According to r2SCAN meta-GGA, KAgBr2 in P-3m1 has a unit cell volume of 117.3 Å³ and a number of formula units Z of 1. At the DFT-LDA level, ordered In<sub>0.2</sub>Ga<sub>0.4</sub>Al<sub>0.4</sub>Sb<sub>0.2</sub>As<sub>0.8</sub> in Cm shows a cell volume V (20 atoms) of 487.4 Å³ and a volume per atom of 24.37 Å³.